Computed values

| Formula | Symmetry | Case | Theory | Remark | Result |
|---|---|---|---|---|---|
| barium yttrium copper selenide BaYCuSe₃ | Cmcm, No. 63 | selenium monovacancy (V_Se), site 8f at 0 0.36 0.56, in the growth that favours it most | r2SCAN+rVV10 with HSE06 band edges | further charges may be stable | formation energy (charge +2, Fermi level at VBM) 0.82 eV; formation energy (charge +1, Fermi level at VBM) 1.74 eV; formation energy (charge 0, Fermi level at VBM) 2.89 eV |
| Ca₂TiSnSi₂O₁₀ | P1̄, No. 2 | lanthanum atom occupying a calcium lattice site (La_Ca), in the growth that favours it most | r2SCAN with HSE06 band edges | further charges may be stable | formation energy (charge +1, Fermi level at VBM) -3.15 eV |
| La₂SiO₅ | P2₁/c, No. 14 | zirconium atom occupying a lanthanum lattice site (Zr_La), site 4e at 0.01 0.12 0.23, in the growth that favours it most | r2SCAN with HSE06 band edges | - | formation energy (charge +1, Fermi level at VBM) -3.21 eV; formation energy (charge 0, Fermi level at VBM) 2.05 eV; formation energy (charge -1, Fermi level at VBM) 7.65 eV; formation energy (charge -2, Fermi level at VBM) 13.47 eV; formation energy (charge -3, Fermi level at VBM) 19.85 eV |
| scandium vanadium oxide ScVO₄ | Cmcm, No. 63 | scandium monovacancy (v_Sc), in the growth that favours it most | r2SCAN with HSE06 band edges | further charges may be stable | formation energy (charge +2, Fermi level at VBM) 4.36 eV; formation energy (charge +1, Fermi level at VBM) 5.30 eV; formation energy (charge 0, Fermi level at VBM) 6.54 eV; formation energy (charge -1, Fermi level at VBM) 7.74 eV; formation energy (charge -2, Fermi level at VBM) 9.30 eV; formation energy (charge -3, Fermi level at VBM) 10.96 eV |
| scandium aluminum carbide ScAl₃C₃ | P6₃/mmc, No. 194 | carbon self-interstitial (Cᵢ), in the growth that favours it most | r2SCAN with HSE06 band edges | - | formation energy (charge +4, Fermi level at VBM) 3.55 eV; formation energy (charge +3, Fermi level at VBM) 4.00 eV; formation energy (charge +1, Fermi level at VBM) 4.16 eV |
| Au(SeO₃)Cl | P1̄, No. 2 | sulfur atom occupying an oxygen lattice site (S_O), site 2i at 0.09 0.0 0.68, in equilibrium with the phases into which the crystal would decompose | r2SCAN+rVV10 with HSE06 band edges | - | formation energy (charge +2, Fermi level at VBM) 3.97 eV; formation energy (charge +1, Fermi level at VBM) 4.01 eV; formation energy (charge 0, Fermi level at VBM) 4.59 eV |
| AgCuGeSe₃ | Cc, No. 9 | germanium monovacancy (V_Ge), in the growth that favours it most | r2SCAN with HSE06 band edges | further charges may be stable | formation energy (charge 0, Fermi level at VBM) 2.20 eV; formation energy (charge -2, Fermi level at VBM) 3.05 eV; formation energy (charge -3, Fermi level at VBM) 4.09 eV |
| calcium silver bismuth sulfide Ca₂AgBiS₄ | Fmm2, No. 42 | fluorine atom occupying a sulfur lattice site (F_S), site 8c at 0 0.25 0.47, in the growth that favours it most | r2SCAN with HSE06 band edges | - | formation energy (charge +1, Fermi level at VBM) 0.63 eV; formation energy (charge 0, Fermi level at VBM) 1.94 eV; formation energy (charge -1, Fermi level at VBM) 3.53 eV |
| Ag₂PO₃F | C2/c, No. 15 | fluorine monovacancy (V_F), in the growth that favours it most | r2SCAN with HSE06 band edges | - | formation energy (charge +1, Fermi level at VBM) 0.63 eV; formation energy (charge 0, Fermi level at VBM) 2.17 eV; formation energy (charge -1, Fermi level at VBM) 3.88 eV |
| magnesium cadmium selenide Mg₂Cd₃Se₅ | I4̄m2, No. 119 | fluorine atom occupying a selenium lattice site (F_Se), site 4f at 0 0.5 0.65, in the growth that favours it most | r2SCAN+rVV10 with HSE06 band edges | further charges may be stable | formation energy (charge +1, Fermi level at VBM) -0.01 eV; formation energy (charge -1, Fermi level at VBM) 3.70 eV |
| calcium aluminum oxide Ca₂Al₂O₅ | Ima2, No. 46 | calcium self-interstitial (Caᵢ), in the growth that favours it most | r2SCAN with HSE06 band edges | further charges may be stable | formation energy (charge +2, Fermi level at VBM) -2.75 eV; formation energy (charge 0, Fermi level at VBM) 6.29 eV |
| LaCuHf2N4 | Cmcm | Ho on La's site, in equilibrium with the phases into which the crystal would decompose | r2SCAN with HSE06 band edges | - | formation energy (charge 0, Fermi level at VBM) 1.06 eV |
| SrTeSe₂ | Pm, No. 6 | chlorine atom occupying a selenium lattice site (Cl_Se), site 2c at 0.51 0.25 0.14, in the growth that favours it most | r2SCAN+rVV10 with HSE06 band edges | - | formation energy (charge +1, Fermi level at VBM) 0.30 eV; formation energy (charge 0, Fermi level at VBM) 1.23 eV |
| Cu2HgSiTe2S2 | C2 | Fe on Cu's site, in the growth that favours it most | r2SCAN with HSE06 band edges | - | formation energy (charge +2, Fermi level at VBM) 0.25 eV; formation energy (charge +1, Fermi level at VBM) 0.12 eV; formation energy (charge 0, Fermi level at VBM) 0.95 eV |
| Mg3CdTe4 | P-43m | Mg on Cd's site, in the growth that favours it most | r2SCAN+rVV10 with HSE06 band edges | - | formation energy (charge +2, Fermi level at VBM) 0.91 eV; formation energy (charge 0, Fermi level at VBM) -0.01 eV |
| Ag7PS6 | P213 | Br on S's site, site 4a at 0.97 0.97 0.97, in the growth that favours it most | r2SCAN with HSE06 band edges | - | formation energy (charge +1, Fermi level at VBM) -0.72 eV; formation energy (charge -1, Fermi level at VBM) 2.95 eV |
| La(CO₃)F | P6̄2m, No. 189 | magnesium atom occupying a lanthanum lattice site (Mg_La), in the growth that favours it most | r2SCAN with HSE06 band edges | further charges may be stable; The perfect crystal gains by a distortion that a defect or a carrier set off in another calculation, so it is probably unstable at 0 K, and these numbers are for the undistorted form | formation energy (charge -1, Fermi level at VBM) 3.90 eV |
| cadmium phosphide CdP₂ | Pna2₁, No. 33 | sulfur atom occupying a phosphorus lattice site (S_P), site 4a at 0.01 0.73 0.15, in the growth that favours it most | r2SCAN with HSE06 band edges | - | formation energy (charge +1, Fermi level at VBM) 0.41 eV; formation energy (charge 0, Fermi level at VBM) 1.82 eV; formation energy (charge -1, Fermi level at VBM) 3.30 eV |
| hexagonal perovskite Ba₅Ta₄O₁₅ | - | titanium atom occupying a tantalum lattice site (Ti_Ta), site 2d at 1/3 2/3 0.9, in the growth that favours it most | r2SCAN with HSE06 band edges | - | formation energy (charge -1, Fermi level at VBM) 2.15 eV; formation energy (charge -2, Fermi level at VBM) 6.19 eV |
| Cu₃VTe₃S | R3m, No. 160 | vanadium-on-copper antisite defect, in the growth that favours it most | r2SCAN with HSE06 band edges | - | formation energy (charge +2, Fermi level at VBM) 2.10 eV; formation energy (charge +1, Fermi level at VBM) 1.52 eV; formation energy (charge 0, Fermi level at VBM) 1.78 eV; formation energy (charge -1, Fermi level at VBM) 2.56 eV; formation energy (charge -2, Fermi level at VBM) 3.67 eV |
| Zn2TiO4 | P4322 | Ti vacancy, in the growth that favours it most | r2SCAN with HSE06 band edges | further charges may be stable | formation energy (charge +4, Fermi level at VBM) 4.55 eV; formation energy (charge +3, Fermi level at VBM) 3.84 eV; formation energy (charge +1, Fermi level at VBM) 4.90 eV; formation energy (charge 0, Fermi level at VBM) 6.07 eV; formation energy (charge -1, Fermi level at VBM) 7.33 eV; formation energy (charge -2, Fermi level at VBM) 9.01 eV |
| K2ThSeS2 | C2/m | Th vacancy, in the growth that favours it most | r2SCAN+rVV10 with HSE06 band edges | further charges may be stable | formation energy (charge -3, Fermi level at VBM) 8.91 eV; formation energy (charge -4, Fermi level at VBM) 11.19 eV |
| indium tungsten oxide In₆WO₁₂ | R3̄, No. 148 | magnesium atom occupying an indium lattice site (Mg_In), in the growth that favours it most | r2SCAN with HSE06 band edges | - | formation energy (charge +2, Fermi level at VBM) -0.38 eV; formation energy (charge -1, Fermi level at VBM) 3.35 eV |
| stannite Cu₂BeSnS₄ | - | tin monovacancy (V_Sn), in the growth that favours it most | r2SCAN with HSE06 band edges | further charges may be stable | formation energy (charge +2, Fermi level at VBM) 3.17 eV; formation energy (charge +1, Fermi level at VBM) 3.11 eV; formation energy (charge -1, Fermi level at VBM) 4.33 eV; formation energy (charge -2, Fermi level at VBM) 4.70 eV; formation energy (charge -3, Fermi level at VBM) 6.18 eV |
| CdGaPS | R3m, No. 160 | silicon atom occupying a gallium lattice site (Si_Ga), in the growth that favours it most | r2SCAN with HSE06 band edges | - | formation energy (charge +1, Fermi level at VBM) -1.05 eV; formation energy (charge 0, Fermi level at VBM) 1.06 eV; formation energy (charge -1, Fermi level at VBM) 3.89 eV |
| LiTlNd₂Mo₄O₁₆ | C2/c, No. 15 | molybdenum monovacancy (V_Mo), site 8f at 0.01 0.25 0.65, in the growth that favours it most | r2SCAN with HSE06 band edges | - | formation energy (charge -6, Fermi level at VBM) 18.22 eV |
| zinc beryllium telluride ZnBe₃Te₄ | P4̄3m, No. 215 | hydrogen in an interstitial position (Hᵢ), in the growth that favours it most | r2SCAN with HSE06 band edges | - | formation energy (charge +1, Fermi level at VBM) 1.48 eV; formation energy (charge -1, Fermi level at VBM) 2.98 eV |
| CaIn2O4 | Fd-3m | Cl on O's site, in the growth that favours it most | r2SCAN with HSE06 band edges | - | formation energy (charge +1, Fermi level at VBM) -1.69 eV; formation energy (charge 0, Fermi level at VBM) 1.82 eV |
| wittichenite BiCu₃S₃ | - | lead atom occupying a bismuth lattice site (Pb_Bi), in the growth that favours it most | r2SCAN with HSE06 band edges | - | formation energy (charge +1, Fermi level at VBM) 1.50 eV; formation energy (charge 0, Fermi level at VBM) 0.92 eV; formation energy (charge -1, Fermi level at VBM) 0.99 eV |
| LiCuO | I4/mmm | N on O's site, in the growth that favours it most | r2SCAN with HSE06 band edges | - | formation energy (charge 0, Fermi level at VBM) 3.10 eV; formation energy (charge -1, Fermi level at VBM) 4.29 eV |
| strontium sulfide SrS₂ | I4/mcm, No. 140 | arsenic atom occupying a sulfur lattice site (As_S), in the growth that favours it most | r2SCAN with HSE06 band edges | - | formation energy (charge +1, Fermi level at VBM) 2.33 eV; formation energy (charge 0, Fermi level at VBM) 2.35 eV; formation energy (charge -1, Fermi level at VBM) 3.15 eV |
| magnesium indium aluminum telluride MgInAlTe₄ | I4̄, No. 82 | lithium atom occupying a magnesium lattice site (Li_Mg), in the growth that favours it most | r2SCAN+rVV10 with HSE06 band edges | further charges may be stable | formation energy (charge 0, Fermi level at VBM) 0.88 eV; formation energy (charge -1, Fermi level at VBM) 1.23 eV |